Calculated properties

DFT-LDA run on monoclinic potassium chlorate(V) in P2_1/m finished: unit cell volume (10 atoms) = 153.9 Å³
r²SCAN run on CdGa2SnP4 in P-42m finished: unit cell volume (Z = 1) = 181.8 Å³
r2SCAN+rVV10 run on Ca5Bi2 in C2/c finished: unit cell volume = 980.6 Å³, number of atoms in the cell = 28
r²SCAN run on Y6MgNi2 in Immm finished: unit cell volume (36 atoms) = 933.1 Å³, volume per atom = 25.92 Å³
PBEsol+SOC run on K2H2Te in C2/c finished: unit cell volume = 530.2 Å³, number of formula units Z = 4
GGA-PBEsol run on ScZrMoAl3 in R-3m finished: unit cell volume (hexagonal axes, Z = 6) = 634.3 Å³
r2SCAN+U+rVV10 run on MoBrCl2 in R-3c finished: unit cell volume (hexagonal axes) = 1924 Å³, number of formula units Z = 18
r2SCAN+SOC run on Sc3SbBi2 in P-3m1 finished: unit cell volume (Z = 1) = 158.8 Å³, volume per atom = 26.46 Å³
GGA-PBEsol run on NaZn2Ge2 in I4/mmm finished: unit cell volume = 186.6 Å³, number of formula units Z = 2, volume per atom = 18.66 Å³
PET-OMat-S (machine-learned potential) run on InGa2Al3N6 in Cm finished: unit cell volume (24 atoms) = 282.4 Å³
r²SCAN run on Ni2TeO6 in P4_2/mnm finished: unit cell volume = 179.3 Å³, number of atoms in the cell = 18, volume per atom = 9.960 Å³
r²SCAN run on CaAl2O4 in C2 finished: unit cell volume = 360.1 Å³, number of formula units Z = 4
r²SCAN run on WV3P4 in Pm finished: unit cell volume (Z = 1) = 109.2 Å³
PET-OMat-S (machine-learned potential) run on Ir4NiPd3Ge3Si5 in Pm finished: unit cell volume = 240.3 Å³, number of formula units Z = 1, volume per atom = 15.02 Å³
r2SCAN+rVV10 run on Pa5Sb4 in P63/mcm finished: unit cell volume = 459.2 Å³, number of formula units Z = 2
r²SCAN run on TlCuIn2Te4 in I-4 finished: unit cell volume (16 atoms) = 583.5 Å³